Cd5 Pb1 Se6 (space group P3m1, No. 156) / MACE-MPA-0 (machine-learned potential) / unit cell volume (Z = 1): 381.9 Å³